Computed values

Compound	Space group	Theory	Result
Cu2Nb2B	Cm, #8	r2SCAN meta-GGA	unit cell volume (160 atoms) 2062 Å³
ZnMg5TeS2Se3	P1, #1	DFT (PBEsol)	unit cell volume (12 atoms) 302.5 Å³; volume per atom 25.21 Å³
arsenic trioxide (As2O3)	R3m, #160	rev-vdW-DF2	unit cell volume (hexagonal axes) 272.1 Å³; number of formula units Z 3
FeOCl	Pmmn	vdW-DF3-opt2	cell volume V 95.22 Å³; number of formula units Z 2; volume per atom 15.87 Å³
ZnNa2O2	P21/c, #14	r2SCAN meta-GGA	unit-cell volume 258.8 Å³; number of atoms in the cell 20; volume per atom 12.94 Å³
Sn2CdZnSb4	I-4, #82	rev-vdW-DF2	cell volume V 555.2 Å³; number of formula units Z 2
Sc2Ge2Te5	P-3m1, #164	DFT-LDA	unit cell volume 244.1 Å³; number of formula units Z 1
Bi5La6Se	C2/m, #12	r²SCAN+rVV10	unit cell volume 839.3 Å³; number of formula units Z 2; volume per atom 34.97 Å³
GaInP2	Pmn21, #31	DFT (PBEsol)	conventional cell volume 180.7 Å³; number of formula units Z 2
Co3Ag3SeS5	Cm, #8	r²SCAN+rVV10	unit cell volume (24 atoms) 416.9 Å³
PdAg2F7	C2/c, #15	r2SCAN meta-GGA	conventional cell volume 611.2 Å³; number of formula units Z 4
Al2InP2As	I-4m2, #119	GFN1-xTB (tight binding)	unit cell volume 274.5 Å³; number of formula units Z 2
InPdMo4N2	P2/m, #10	r2SCAN meta-GGA	volume of the conventional unit cell 213.6 Å³; number of formula units Z 2
Ta2WN3	P-6	r2SCAN meta-GGA	unit-cell volume 67.51 Å³; number of formula units Z 1; volume per atom 11.25 Å³
BiLiCs2Cl6	Fm-3m, #225	CHGNet 0.3.0 (machine-learned potential)	unit cell volume 1243 Å³; number of formula units Z 4
O3-VNaS2	-	DFT (PBEsol)	unit cell volume (hexagonal axes, Z = 3) 209.9 Å³; volume per atom 17.49 Å³
Li2SrCrO4	I-42m	OFR2	unit cell volume (16 atoms) 185.7 Å³
ZnBa3N2O	P4/mmm, #123	SevenNet-0+D3(BJ) (machine-learned potential)	unit-cell volume (7 atoms) 154.4 Å³
SnSi7	P-4m2, #115	DFT (PBEsol)	conventional cell volume 172.6 Å³; number of formula units Z 1
AgYbGe	P-62m, #189	HSE06 hybrid DFT	unit cell volume 194.9 Å³; number of formula units Z 3
La7Ir5	C2/m	r²SCAN+rVV10	unit-cell volume (Z = 4) 1310 Å³
MgHgO2	C2/c	r2SCAN meta-GGA	conventional cell volume (16 atoms) 208.5 Å³
juangodoyite Na2CuC2O6	P21/c, #14	r²SCAN+U	unit cell volume (22 atoms) 253.4 Å³
ZnPdLa2	P21/m, #11	r2SCAN meta-GGA	volume of the unit cell 213.3 Å³; number of formula units Z 2